{"compound": "MgO6Ra2Re", "space_group": "No. 225", "method": "DFT-r2SCAN", "total magnetic moment per formula unit [μB]": 1.0}
{"compound": "Ca7MgF16", "space_group": "Fm-3m", "method": "PBE0", "total magnetic moment per formula unit [μB]": 0.00}